Within PBEsol+DMFT, Hf1 Nb3 O8 [R-3m] (biaxial ε∥ = -2%, (0001) plane) is found to have a maximum PM-phase persistent d-shell moment of 0.912 μB and a max. instantaneous d moment of 1.482 μB.
Within r2SCAN+rVV10 shifted to the HSE06 gap, Y(NO3)3 [P21/c] is found to have an energy at which direct absorption first reaches 1 per micrometre of 5.55 eV, a calculated offset of the absorption onset above the band gap of 0.18 eV, an energy at which direct absorption first reaches 10 per micrometre of 5.96 eV, an absorption coefficient at 589 nm from direct transitions of 0.00 per μm and an ideal PCE at 0.5 μm absorber thickness (direct transitions only) of 0.0 %.
F2 Hf1 O6 P2 [P-3m1] was studied in rev-vdW-DF2, where its V/N equals 14 Å^3/atom.
Within r2SCAN with spin–orbit coupling, Al2 Co1 Cu1 Ir2 V2 [P-4m2] is found to have a V orbital moment for magnetization along the c axis of -0.008 μB and a V orbital magnetic moment (spin quantization axis along a) of -0.007 μB.
A Ta vacancy defect in Cu1 Rb2 Se4 Ta1 [Fddd] was studied in r2SCAN+rVV10 with HSE06 band edges (remark: further charges may be stable), where its no. of unpaired electrons for defect charge +1 equals 0.00, its no. of unpaired electrons for defect charge 0 equals 1, its no. of unpaired electrons for defect charge -1 equals 0.00, its no. of unpaired electrons for defect charge -2 equals 1 and its no. of unpaired electrons for defect charge -3 equals 0.00.
Within r2SCAN, Ga4 Pt1 Rh3 Y2 [P-4m2] is found to have an unscreened intraband plasma energy of 4.48 eV, a minimum unscreened plasma energy over polarizations of 3.63 eV, an energy of the lowest plasmon mode of 13.82 eV, a negative of the ratio of the real to the imaginary part of the permittivity at 633 nm of 0.28, a solar energy absorption of an opaque layer of 37 % and a daylight transmittance of a 10 nm film of 30 %.
pyrite-type SiN₂ (temperature: 600 K) was studied in r2SCAN, where its lattice contribution to the thermal conductivity equals 89 W/(m·K), its κL (isotopically pure) equals 92 W/(m·K), its lattice thermal conductivity of a polycrystal with 100 nm grains equals 54 W/(m·K), its thermal diffusivity α (lattice only) equals 19 mm²/s, its isochoric heat capacity per unit volume equals 4.56 MJ/(m³ K) and its heat-capacity-weighted anharmonic linewidth (% of frequency) equals 0.51.
Bi2 Mg4 O9 [P-3c1] was studied in AMSET without the carriers' screening of phonons (r2SCAN's bands fitted to HSE06's, with spin-orbit coupling), where its Fröhlich scattering fraction for electrons in the impurity-free crystal at 900 K equals 99 %, its AMSET peak σS² along the most favourable axis divided by σS² along the least favourable axis at equal n-type doping and 900 K equals 1.1, its maximum n-type power factor along the best axis at 900 K (AMSET) equals 2.9 μW/(cm K²), its electron conductivity σn at 900 K (10¹⁹ electrons/cm³, AMSET) equals 20 S/cm and its AMSET carrier mobility at an n-type doping level of 10¹⁹ cm⁻³ and T = 900 K equals 12 cm2/V·s.
InHfZr4N4 [Cm] was studied in BEEF-vdW, where its density of electronic states g(E) within roughly 0.2 eV on either side of the Fermi level equals 0.497 states/eV per atom.
Within r2SCAN+rVV10, Ni1 Ta1 Te5 [Cmcm] is found to have a rigidity modulus of 19.1 GPa, an E of 49.0 GPa, a lateral contraction ratio ν of 0.28, a mass per unit volume of 7.80 g/cm3, a bulk modulus of 30.8 GPa and a universal anisotropy of 6.4.
As1 Se1 Ta4 [Pmma] was studied in a learned potential, on slabs that it relaxed and DFT didn't, where its Wulff-averaged surface energy from slabs optimized by a machine learning interatomic potential without DFT relaxation equals 0.81 J m-2, its surface area share of the dominant form in the equilibrium morphology (slabs relaxed by ML potential, not DFT) equals 70 %, its Wulff shape flatness (MLIP-relaxed slabs, no DFT relaxation) equals 4.94, its Wulff shape elongation (MLIP-relaxed slabs, no DFT relaxation) equals 1.01 and its equilibrium morphology sphericity (slabs optimised by ML potential, not by DFT) equals 0.63.
Within r2SCAN, Ag1 Ge1 Y2 [P2₁/m] is found to have a partial DOS of Y 4d states at EF per eV and Y atom of 0.85, a partial DOS of Ag 4d states at EF per eV and Ag atom of 0.056, a partial DOS of Ge 4s states at EF per eV and Ge atom of 0.013 and a partial DOS of Ge 4p states at EF per eV and Ge atom of 0.12.
C₆H₈Br₂N₂Ni [P2/c] was studied in rVV10 (remark: without LO-TO splitting), where its maximum zone-center phonon frequency (no LO-TO splitting) equals 3222 cm-1.
Cu1 La1 Mg1 P2 [P3m1] was studied in r2SCAN, where its F_vib including zero-point energy at 50 K equals 36 meV per atom, its F_vib including zero-point energy at 100 K equals 33 meV per atom, its F_vib including zero-point energy at 200 K equals 15 meV per atom, its F_vib including zero-point energy at 298 K equals -12 meV per atom, its F_vib including zero-point energy at 600 K equals -138 meV per atom and its F_vib including zero-point energy at 1000 K equals -364 meV per atom.
Ca2 Li3 O6 Ta1 [C2/m] was studied in r2SCAN shifted to the HSE06 gap, where its refractive index at 589 nm for light polarized nearly perpendicular to the ab plane equals 1.84, its refractive index at 589 nm for light polarized at 4° to a equals 1.89 and its n (E ∥ b, λ = 589 nm) equals 1.90.
Co1 Cu1 Ga1 V1 [F-43m] was studied in r2SCAN, where its electron density-of-states effective mass equals 3.7 m0, its 300 K effective density of conduction-band states NC equals 1.8e+20 cm⁻³, its energy offset of the next same-spin conduction band equals 0.23 eV, its hole effective mass equals 2.4 m0, its hole DOS mass mdh equals 5.4 m0 and its effective valence band density of states (300 K) equals 3.1e+20 cm⁻³.